{"compound": "BaCoSi2", "space_group": "R-3m", "method": "r2SCAN meta-GGA", "avg. Bader charge (Ba) [e]": 1.11, "avg. Bader charge (Co) [e]": -0.71, "avg. Bader charge (Si) [e]": -0.20}
{"compound": "Co2GeAs", "space_group": "P2_1/c", "method": "r2SCAN meta-GGA", "avg. Bader charge (Co) [e]": 0.01, "avg. Bader charge (Ge) [e]": 0.16, "avg. Bader charge (As) [e]": -0.19}
{"compound": "MgAg2Ga", "space_group": "Fm-3m", "method": "r2SCAN meta-GGA", "avg. Bader charge (Mg) [e]": 1.60, "avg. Bader charge (Ag) [e]": -0.76, "avg. Bader charge (Ga) [e]": -0.09}
{"compound": "NaLiSnF6", "space_group": "P-31c", "method": "r2SCAN meta-GGA", "avg. Bader charge (Na) [e]": 0.92, "avg. Bader charge (Li) [e]": 0.92, "avg. Bader charge (Sn) [e]": 2.83, "avg. Bader charge (F) [e]": -0.78}
{"compound": "Zr2Zn16Al", "space_group": "R3m", "method": "r2SCAN meta-GGA", "avg. Bader charge (Zr) [e]": 1.43, "avg. Bader charge (Zn) [e]": -0.22, "avg. Bader charge (Al) [e]": 0.60}
{"compound": "TiPdCuAl", "space_group": "F-43m", "method": "r2SCAN meta-GGA", "avg. Bader charge (Ti) [e]": 1.44, "avg. Bader charge (Pd) [e]": -1.97, "avg. Bader charge (Cu) [e]": -0.85, "avg. Bader charge (Al) [e]": 1.38}
{"compound": "La3RuAg", "space_group": "Pnma", "method": "r2SCAN meta-GGA", "avg. Bader charge (La) [e]": 1.08, "avg. Bader charge (Ru) [e]": -1.82, "avg. Bader charge (Ag) [e]": -1.44}
{"compound": "Pd2AuSb", "space_group": "Fm-3m", "method": "r2SCAN meta-GGA", "avg. Bader charge (Pd) [e]": -0.15, "avg. Bader charge (Au) [e]": -0.25, "avg. Bader charge (Sb) [e]": 0.56}
{"compound": "Ba2Au4ZnGe3", "space_group": "P-4m2", "method": "r2SCAN meta-GGA", "avg. Bader charge (Ba) [e]": 1.32, "avg. Bader charge (Au) [e]": -0.81, "avg. Bader charge (Zn) [e]": 0.37, "avg. Bader charge (Ge) [e]": 0.08}
{"compound": "SbF3", "space_group": "P4/nmm", "method": "r2SCAN+rVV10", "avg. Bader charge (Sb) [e]": 2.29, "avg. Bader charge (F) [e]": -0.76}
{"compound": "CaZn2Al3", "space_group": "P6/mmm", "method": "r2SCAN meta-GGA", "avg. Bader charge (Ca) [e]": 1.37, "avg. Bader charge (Zn) [e]": -1.19, "avg. Bader charge (Al) [e]": 0.34}
{"compound": "Sr5MnFe4O10", "space_group": "Fmmm", "method": "r2SCAN+U", "avg. Bader charge (Sr) [e]": 1.57, "avg. Bader charge (Mn) [e]": 1.24, "avg. Bader charge (Fe) [e]": 1.25, "avg. Bader charge (O) [e]": -1.41}
{"compound": "RbLiMn2Cl6", "space_group": "C2/c", "method": "r2SCAN+U+rVV10", "avg. Bader charge (Rb) [e]": 0.87, "avg. Bader charge (Li) [e]": 0.90, "avg. Bader charge (Mn) [e]": 1.43, "avg. Bader charge (Cl) [e]": -0.77}
{"compound": "Rb2CuCl5", "space_group": "I4mm", "method": "r2SCAN+rVV10", "avg. Bader charge (Rb) [e]": 0.87, "avg. Bader charge (Cu) [e]": 0.99, "avg. Bader charge (Cl) [e]": -0.55}
{"compound": "Y2Co2IrB6", "space_group": "Cmmm", "method": "r2SCAN meta-GGA", "avg. Bader charge (Y) [e]": 1.83, "avg. Bader charge (Co) [e]": 0.01, "avg. Bader charge (Ir) [e]": -0.85, "avg. Bader charge (B) [e]": -0.47}
{"compound": "MnZr2S4", "space_group": "Cm", "method": "r2SCAN meta-GGA", "avg. Bader charge (Mn) [e]": 1.04, "avg. Bader charge (Zr) [e]": 1.97, "avg. Bader charge (S) [e]": -1.25}
{"compound": "Nb2V5W4", "space_group": "P-1", "method": "r2SCAN meta-GGA", "avg. Bader charge (Nb) [e]": 0.14, "avg. Bader charge (V) [e]": 0.42, "avg. Bader charge (W) [e]": -0.59}
{"compound": "BaSrAgZn", "space_group": "F-43m", "method": "r2SCAN meta-GGA", "avg. Bader charge (Ba) [e]": 1.06, "avg. Bader charge (Sr) [e]": 1.26, "avg. Bader charge (Ag) [e]": -1.26, "avg. Bader charge (Zn) [e]": -1.06}
{"compound": "TlV5Se8", "space_group": "Cm", "method": "r2SCAN meta-GGA", "avg. Bader charge (Tl) [e]": 0.66, "avg. Bader charge (V) [e]": 1.37, "avg. Bader charge (Se) [e]": -0.94}
{"compound": "V2Cu3Sb4", "space_group": "P63/mmc", "method": "r2SCAN meta-GGA", "avg. Bader charge (V) [e]": 0.85, "avg. Bader charge (Cu) [e]": -0.03, "avg. Bader charge (Sb) [e]": -0.40}
{"compound": "V2CoIr9", "space_group": "P4/mmm", "method": "r2SCAN meta-GGA", "avg. Bader charge (V) [e]": 1.41, "avg. Bader charge (Co) [e]": 0.63, "avg. Bader charge (Ir) [e]": -0.38}
{"compound": "La7Sn3", "space_group": "C2/m", "method": "r2SCAN meta-GGA", "avg. Bader charge (La) [e]": 0.78, "avg. Bader charge (Sn) [e]": -1.82}
{"compound": "Na2SrThBr8", "space_group": "P2/m", "method": "r2SCAN+rVV10", "avg. Bader charge (Na) [e]": 0.88, "avg. Bader charge (Sr) [e]": 1.60, "avg. Bader charge (Th) [e]": 2.47, "avg. Bader charge (Br) [e]": -0.73}
{"compound": "Ta3Be2", "space_group": "P4/mbm", "method": "r2SCAN meta-GGA", "avg. Bader charge (Ta) [e]": 0.23, "avg. Bader charge (Be) [e]": 0.04}
{"compound": "BaRhBiSb", "space_group": "P4/nmm", "method": "r2SCAN+rVV10", "avg. Bader charge (Ba) [e]": 1.26, "avg. Bader charge (Rh) [e]": -0.58, "avg. Bader charge (Bi) [e]": -0.55, "avg. Bader charge (Sb) [e]": -0.14}
{"compound": "NaCmCl4", "space_group": "P-1", "method": "r2SCAN+rVV10", "avg. Bader charge (Na) [e]": 0.90, "average Bader charge of Cm [e]": 2.07, "avg. Bader charge (Cl) [e]": -0.74}
{"compound": "Y5Si2Bi", "space_group": "I4/mcm", "method": "r2SCAN meta-GGA", "avg. Bader charge (Y) [e]": 1.37, "avg. Bader charge (Si) [e]": -2.25, "avg. Bader charge (Bi) [e]": -2.11}
{"compound": "C14H15ClHg2I2N2OS", "space_group": "P-1", "method": "r2SCAN+rVV10", "avg. Bader charge (I) [e]": -0.38, "avg. Bader charge (Cl) [e]": -0.55}
{"compound": "Pu3BiH3", "space_group": "Pm-3n", "method": "r2SCAN meta-GGA", "avg. Bader charge (Pu) [e]": 1.12, "avg. Bader charge (Bi) [e]": -1.42, "avg. Bader charge (H) [e]": -0.65}
{"compound": "C6H13N15O5", "space_group": "P-1", "method": "r2SCAN+rVV10", "avg. Bader charge (C) [e]": 1.38, "avg. Bader charge (H) [e]": 0.48, "avg. Bader charge (O) [e]": -0.70, "avg. Bader charge (N) [e]": -0.74}
{"compound": "LaYCuAg", "space_group": "P4mm", "method": "r2SCAN meta-GGA", "avg. Bader charge (La) [e]": 1.20, "avg. Bader charge (Y) [e]": 1.56, "avg. Bader charge (Cu) [e]": -1.41, "avg. Bader charge (Ag) [e]": -1.35}
{"compound": "SrSnS2F", "space_group": "P4/nmm", "method": "r2SCAN meta-GGA", "avg. Bader charge (Sr) [e]": 1.63, "avg. Bader charge (Sn) [e]": 1.32, "avg. Bader charge (S) [e]": -1.05, "avg. Bader charge (F) [e]": -0.85}